According to DFT (r2SCAN), Nb3V3Sb2 in R32 has an energy above hull (E_hull) of 45 meV/atom, a cohesive energy per atom of 5.08 eV/atom, a D(EF) of 0.42 per eV per atom, an unrenormalized Sommerfeld coefficient γ0 of 7.92 mJ/(mol K²), a ρ_calc of 8.40 g/cm3 and a ΔEf with SOC of -0.275 eV/atom.
According to DFT (r2SCAN), tetragonal Sc2Mg2Zn in I4/mmm, no. 139 has an energy above hull (E_hull) of 9 meV/atom, a cohesive energy per atom of 2.77 eV/atom, a D(EF) of 0.70 per eV per atom, an unrenormalized Sommerfeld coefficient γ0 of 8.20 mJ/(mol K²) and a ρ_calc of 3.18 g/cm3.
At the DFT (r2SCAN) level, orthorhombic PdCuAg in Cmcm, no. 63 shows an energy above hull (E_hull) of 49 meV/atom, a cohesive energy per atom of 3.67 eV/atom, a D(EF) of 0.28 per eV per atom, an unrenormalized Sommerfeld coefficient γ0 of 1.98 mJ/(mol K²) and a ρ_calc of 10.53 g/cm3.
According to r²SCAN+rVV10, trigonal CaLa2Se3 in P-3m1, no. 164 has an energy above hull (E_hull) of 22 meV/atom, a cohesive energy per atom of 5.40 eV/atom, a D(EF) of 0.39 per eV per atom, an unrenormalized Sommerfeld coefficient γ0 of 5.52 mJ/(mol K²) and a ρ_calc of 5.60 g/cm3.
At the r²SCAN+rVV10 level, hexagonal CsRb4KBi2 in P-6m2, no. 187 shows an energy above hull (E_hull) of 39 meV/atom, a cohesive energy per atom of 1.74 eV/atom, a D(EF) of 0.03 per eV per atom, an unrenormalized Sommerfeld coefficient γ0 of 0.64 mJ/(mol K²), a ρ_calc of 3.82 g/cm3 and a ΔEf with SOC of -0.472 eV/atom.
According to DFT (r2SCAN), rhombohedral BaAu6Al in R-3m, no. 166 has an energy above hull (E_hull) of 51 meV/atom, a cohesive energy per atom of 3.72 eV/atom, a D(EF) of 0.22 per eV per atom, an unrenormalized Sommerfeld coefficient γ0 of 4.16 mJ/(mol K²), a ρ_calc of 12.41 g/cm3 and a ΔEf with SOC of -0.441 eV/atom.
At the DFT (r2SCAN) level, cubic PdSbF6 in Fm-3m, no. 225 shows an energy above hull (E_hull) of 96 meV/atom, a cohesive energy per atom of 3.51 eV/atom, a D(EF) of 0.14 per eV per atom, an unrenormalized Sommerfeld coefficient γ0 of 2.56 mJ/(mol K²), a ρ_calc of 3.83 g/cm3 and a ΔEf with SOC of -2.011 eV/atom.
According to r²SCAN+rVV10, tetragonal BaLaSb in I4/mmm, no. 139 has an energy above hull (E_hull) of 24 meV/atom, a cohesive energy per atom of 4.17 eV/atom, a D(EF) of 0.93 per eV per atom, an unrenormalized Sommerfeld coefficient γ0 of 6.57 mJ/(mol K²), a ρ_calc of 5.81 g/cm3 and a ΔEf with SOC of -1.087 eV/atom.
According to DFT (r2SCAN), SrCu2SiP in I4mm has an energy above hull (E_hull) of 69 meV/atom, a cohesive energy per atom of 4.08 eV/atom, a D(EF) of 0.22 per eV per atom, an unrenormalized Sommerfeld coefficient γ0 of 2.65 mJ/(mol K²) and a ρ_calc of 5.39 g/cm3.
According to DFT (r2SCAN), orthorhombic CrPdAs in Pnma, no. 62 has an energy above hull (E_hull) of 17 meV/atom, a cohesive energy per atom of 3.82 eV/atom, a D(EF) of 0.28 per eV per atom, an unrenormalized Sommerfeld coefficient γ0 of 1.95 mJ/(mol K²) and a ρ_calc of 8.32 g/cm3.
According to DFT (r2SCAN), hexagonal YMg5 in P6/mmm, no. 191 has an energy above hull (E_hull) of 67 meV/atom, a cohesive energy per atom of 2.11 eV/atom, a D(EF) of 0.52 per eV per atom, an unrenormalized Sommerfeld coefficient γ0 of 7.38 mJ/(mol K²) and a ρ_calc of 2.33 g/cm3.
At the DFT (r2SCAN) level, orthorhombic Pd8Ga2Ge in Immm, no. 71 shows an energy above hull (E_hull) of 57 meV/atom, a cohesive energy per atom of 4.32 eV/atom, a D(EF) of 0.37 per eV per atom, an unrenormalized Sommerfeld coefficient γ0 of 9.6 mJ/(mol K²) and a ρ_calc of 10.69 g/cm3.
At the DFT (r2SCAN) level, hexagonal SrAu2Zn3 in P6/mmm, no. 191 shows an energy above hull (E_hull) of 31 meV/atom, a cohesive energy per atom of 2.63 eV/atom, a D(EF) of 0.41 per eV per atom, an unrenormalized Sommerfeld coefficient γ0 of 5.76 mJ/(mol K²), a ρ_calc of 9.65 g/cm3 and a ΔEf with SOC of -0.463 eV/atom.
At the DFT (r2SCAN) level, orthorhombic Ni3PdN in Cmmm, no. 65 shows an energy above hull (E_hull) of 42 meV/atom, a cohesive energy per atom of 4.54 eV/atom, a D(EF) of 0.95 per eV per atom, an unrenormalized Sommerfeld coefficient γ0 of 11.15 mJ/(mol K²) and a ρ_calc of 9.20 g/cm3.
According to DFT (r2SCAN), orthorhombic Ta7In in Cmmm, no. 65 has an energy above hull (E_hull) of 0.0 meV/atom, a cohesive energy per atom of 7.27 eV/atom, a D(EF) of 0.71 per eV per atom, an unrenormalized Sommerfeld coefficient γ0 of 13.44 mJ/(mol K²), a ρ_calc of 15.57 g/cm3 and a ΔEf with SOC of -0.011 eV/atom.
According to DFT (r2SCAN), monoclinic Sc4SbSe2S in P2/m, no. 10 has an energy above hull (E_hull) of 82 meV/atom, a cohesive energy per atom of 5.01 eV/atom, a D(EF) of 0.50 per eV per atom, an unrenormalized Sommerfeld coefficient γ0 of 9.44 mJ/(mol K²), a ρ_calc of 4.86 g/cm3 and a ΔEf with SOC of -1.673 eV/atom.
According to DFT (r2SCAN), monoclinic Mg3Ag4Ga2 in C2/m, no. 12 has an energy above hull (E_hull) of 27 meV/atom, a cohesive energy per atom of 2.61 eV/atom, a D(EF) of 0.23 per eV per atom, an unrenormalized Sommerfeld coefficient γ0 of 4.95 mJ/(mol K²) and a ρ_calc of 6.64 g/cm3.
At the DFT (r2SCAN) level, tetragonal CoAlGe in P4/nmm, no. 129 shows an energy above hull (E_hull) of 95 meV/atom, a cohesive energy per atom of 4.33 eV/atom, a D(EF) of 0.31 per eV per atom, an unrenormalized Sommerfeld coefficient γ0 of 2.19 mJ/(mol K²) and a ρ_calc of 6.24 g/cm3.
At the DFT (r2SCAN) level, monoclinic TiPdCu2Zn in P2_1/m, no. 11 shows an energy above hull (E_hull) of 65 meV/atom, a cohesive energy per atom of 3.88 eV/atom, a D(EF) of 0.51 per eV per atom, an unrenormalized Sommerfeld coefficient γ0 of 6.05 mJ/(mol K²) and a ρ_calc of 8.55 g/cm3.
At the DFT (r2SCAN) level, tetragonal Ba3LaB24 in P4/mmm, no. 123 shows an energy above hull (E_hull) of 0.0 meV/atom, a cohesive energy per atom of 6.20 eV/atom, a D(EF) of 0.05 per eV per atom, an unrenormalized Sommerfeld coefficient γ0 of 3.4 mJ/(mol K²) and a ρ_calc of 4.43 g/cm3.
According to DFT (r2SCAN), tetragonal Y2GaGe2 in P4/mbm, no. 127 has an energy above hull (E_hull) of 50 meV/atom, a cohesive energy per atom of 4.56 eV/atom, a D(EF) of 0.41 per eV per atom, an unrenormalized Sommerfeld coefficient γ0 of 4.85 mJ/(mol K²) and a ρ_calc of 6.01 g/cm3.
At the DFT (r2SCAN) level, tetragonal TaNb14Fe in P4/mmm, no. 123 shows an energy above hull (E_hull) of 31 meV/atom, a cohesive energy per atom of 6.40 eV/atom, a D(EF) of 1.17 per eV per atom, an unrenormalized Sommerfeld coefficient γ0 of 44.0 mJ/(mol K²), a ρ_calc of 9.06 g/cm3 and a ΔEf with SOC of 0.019 eV/atom.
According to DFT (r2SCAN), tetragonal Sc3NbPt12 in P4/mmm, no. 123 has an energy above hull (E_hull) of 0.0 meV/atom, a cohesive energy per atom of 6.45 eV/atom, a D(EF) of 0.46 per eV per atom, an unrenormalized Sommerfeld coefficient γ0 of 17.1 mJ/(mol K²), a ρ_calc of 16.95 g/cm3 and a ΔEf with SOC of -1.002 eV/atom.
According to DFT (r2SCAN), hexagonal BaCa2Ga2Al3 in P6_3/mmc, no. 194 has an energy above hull (E_hull) of 0.0 meV/atom, a cohesive energy per atom of 3.31 eV/atom, a D(EF) of 0.31 per eV per atom, an unrenormalized Sommerfeld coefficient γ0 of 5.84 mJ/(mol K²) and a ρ_calc of 3.75 g/cm3.